[r²SCAN] Cu4Zn5Ga (space group C2/m): Ga 4p orbital occupancy per atom = 3.1, centroid of the occupied Ga 4p PDOS (EF = 0) = -3.93 eV
[r²SCAN] SmPtSi (space group I41md): Sm 5d orbital occupancy per atom = 2.0, centroid of the occupied Sm 5d PDOS (EF = 0) = -2.68 eV, Pt 5d orbital occupancy per atom = 9.0, centroid of the occupied Pt 5d PDOS (EF = 0) = -3.94 eV, Si 3p orbital occupancy per atom = 3.0, centroid of the occupied Si 3p PDOS (EF = 0) = -3.04 eV
[r²SCAN] NiIr2Cu (space group P4mm): Ni 3d orbital occupancy per atom = 8.8, centroid of the occupied Ni 3d PDOS (EF = 0) = -1.88 eV, Ir 5d orbital occupancy per atom = 7.9, centroid of the occupied Ir 5d PDOS (EF = 0) = -3.89 eV, Cu 3d orbital occupancy per atom = 9.7, centroid of the occupied Cu 3d PDOS (EF = 0) = -2.94 eV
[r²SCAN+rVV10] K2S3 (space group Cmc21): K 3p orbital occupancy per atom = 6.0, occupied K 3p band center relative to the valence band maximum = -13.61 eV, S 3p orbital occupancy per atom = 4.6, occupied S 3p band center relative to the valence band maximum = -2.85 eV
[r²SCAN] Y5Ni2Bi (space group I4/mcm): Bi 6p orbital occupancy per atom = 3.8, centroid of the occupied Bi 6p PDOS (EF = 0) = -3.06 eV
[r²SCAN+rVV10] PtC4O2N2H10Cl2 (space group P-1): C 2p orbital occupancy per atom = 2.9, occupied C 2p band center relative to the valence band maximum = -5.33 eV, O 2p orbital occupancy per atom = 4.5, occupied O 2p band center relative to the valence band maximum = -5.17 eV, Cl 3p orbital occupancy per atom = 5.5, occupied Cl 3p band center relative to the valence band maximum = -2.49 eV
[r²SCAN+rVV10] TlSb (space group C2/m): Sb 5p orbital occupancy per atom = 3.2, centroid of the occupied Sb 5p PDOS (EF = 0) = -2.89 eV
[r²SCAN+rVV10] Tl3Ca2PaS6 (space group C2/m): S 3p orbital occupancy per atom = 4.8, occupied S 3p band center relative to the valence band maximum = -1.89 eV
[r²SCAN] CaLa2Rh4As3 (space group P-4m2): La 5d orbital occupancy per atom = 2.1, centroid of the occupied La 5d PDOS (EF = 0) = -2.79 eV, La 4f orbital occupancy per atom = 0.2, centroid of the occupied La 4f PDOS (EF = 0) = -1.84 eV, Rh 4d orbital occupancy per atom = 8.3, centroid of the occupied Rh 4d PDOS (EF = 0) = -2.66 eV
[r²SCAN] Sc3AlB4 (space group Pmmm): Sc 3d orbital occupancy per atom = 1.9, centroid of the occupied Sc 3d PDOS (EF = 0) = -2.25 eV, Al 3p orbital occupancy per atom = 2.3, centroid of the occupied Al 3p PDOS (EF = 0) = -2.58 eV, B 2p orbital occupancy per atom = 2.6, centroid of the occupied B 2p PDOS (EF = 0) = -3.52 eV
[r²SCAN] La2PtAuZn4 (space group Amm2): La 5d orbital occupancy per atom = 2.7, centroid of the occupied La 5d PDOS (EF = 0) = -2.55 eV, La 4f orbital occupancy per atom = 0.2, centroid of the occupied La 4f PDOS (EF = 0) = -1.84 eV, Pt 5d orbital occupancy per atom = 9.1, centroid of the occupied Pt 5d PDOS (EF = 0) = -3.32 eV
[r²SCAN] MnFe (space group Pmmn): Mn 3d orbital occupancy per atom = 5.7, centroid of the occupied Mn 3d PDOS (EF = 0) = -3.23 eV, Fe 3d orbital occupancy per atom = 6.7, centroid of the occupied Fe 3d PDOS (EF = 0) = -2.80 eV
[r²SCAN] EuYAl6(BO3)8 (space group C2): Eu 5d orbital occupancy per atom = 1.1, occupied Eu 5d band center relative to the valence band maximum = -3.22 eV, Eu 4f orbital occupancy per atom = 6.2, occupied Eu 4f band center relative to the valence band maximum = -1.01 eV, Y 4d orbital occupancy per atom = 1.1, occupied Y 4d band center relative to the valence band maximum = -3.16 eV
[r²SCAN] TaO(PO4) (space group P4/n): Ta 5d orbital occupancy per atom = 2.4, occupied Ta 5d band center relative to the valence band maximum = -3.84 eV, P 3p orbital occupancy per atom = 1.0, occupied P 3p band center relative to the valence band maximum = -5.61 eV, O 2p orbital occupancy per atom = 5.0, occupied O 2p band center relative to the valence band maximum = -2.86 eV
[r²SCAN] Ca3MgSn (space group Cmcm): Sn 5s orbital occupancy per atom = 1.7, centroid of the occupied Sn 5s PDOS (EF = 0) = -7.39 eV, Sn 5p orbital occupancy per atom = 4.5, centroid of the occupied Sn 5p PDOS (EF = 0) = -1.94 eV
[r²SCAN] Cs2RbSiF7 (space group Cmmm): Cs 5p orbital occupancy per atom = 5.9, occupied Cs 5p band center relative to the valence band maximum = -5.46 eV, Rb 4p orbital occupancy per atom = 6.0, occupied Rb 4p band center relative to the valence band maximum = -8.29 eV, Si 3p orbital occupancy per atom = 0.6, occupied Si 3p band center relative to the valence band maximum = -5.39 eV